DFT results

compound; symmetry; method; result
orthorhombic Ga5AuSr2; No. 63; r²SCAN; "d_NN(Au–Ga) 2.58 angstrom; nearest-neighbour Ga–Ga distance 2.59 angstrom; d_NN(Sr–Ga) 3.22 angstrom; d_NN(Sr–Au) 3.30 angstrom"
monoclinic SnMgAc2O6; No. 14; r²SCAN; "d_NN(Sn–O) 2.06 angstrom; d_NN(Mg–O) 2.08 angstrom; d_NN(Ac–O) 2.52 angstrom"
tetragonal Pd3CrSr2As4; No. 115; r²SCAN; "d_NN(Pd–As) 2.53 angstrom; d_NN(Cr–As) 2.60 angstrom; d_NN(Sr–As) 3.35 angstrom"
rhombohedral NbScC2; No. 166; r²SCAN; "d_NN(Nb–C) 2.23 angstrom; d_NN(Sc–C) 2.32 angstrom"
trigonal Cs2Sb2B2O7; No. 164; r²SCAN; "d_NN(B–O) 1.44 angstrom; d_NN(Sb–O) 1.96 angstrom; d_NN(Cs–O) 2.99 angstrom"
Cs3Sn2Br4Cl3; Immm; r2SCAN+rVV10; "d_NN(Sn–Cl) 2.76 angstrom; d_NN(Sn–Br) 2.88 angstrom; d_NN(Cs–Br) 3.55 angstrom"
monoclinic Ga2Au7Sr2; No. 12; r²SCAN; "d_NN(Au–Ga) 2.57 angstrom; nearest-neighbour Au–Au distance 2.80 angstrom; d_NN(Sr–Au) 3.16 angstrom"
monoclinic Pd2GeSi; No. 11; r²SCAN; "d_NN(Pd–Si) 2.42 angstrom; d_NN(Pd–Ge) 2.51 angstrom"
trigonal SnHg3O2F6; No. 164; r2SCAN+rVV10; "d_NN(Sn–F) 1.97 angstrom; d_NN(Hg–O) 2.06 angstrom"
monoclinic Ba2YbB2O6Cl; No. 11; r²SCAN; "d_NN(B–O) 1.35 angstrom; d_NN(Yb–O) 2.22 angstrom; d_NN(Ba–O) 2.63 angstrom; d_NN(Ba–Cl) 3.17 angstrom"
monoclinic BiSnAu3; No. 14; r²SCAN; "d_NN(Au–Sn) 2.73 angstrom; nearest-neighbour Au–Au distance 2.83 angstrom; d_NN(Au–Bi) 2.94 angstrom"
monoclinic La5BaP6; No. 12; r2SCAN+rVV10; "d_NN(La–P) 2.93 angstrom; d_NN(Ba–P) 3.19 angstrom"
rhombohedral ScYO2; No. 166; r²SCAN; "d_NN(Sc–O) 2.01 angstrom; d_NN(Y–O) 2.30 angstrom"
triclinic Zn5Ag2Mg3; No. 2; r²SCAN; "nearest-neighbour Zn–Zn distance 2.51 angstrom; d_NN(Ag–Zn) 2.67 angstrom; d_NN(Mg–Zn) 2.76 angstrom"
trigonal Tc2NiSr3O9; No. 164; r2SCAN+U; "d_NN(Tc–O) 1.90 angstrom; d_NN(Ni–O) 2.03 angstrom; d_NN(Sr–O) 2.74 angstrom"
cubic PdGeTe; No. 216; r²SCAN; "d_NN(Pd–Ge) 2.78 angstrom; d_NN(Pd–Te) 2.78 angstrom"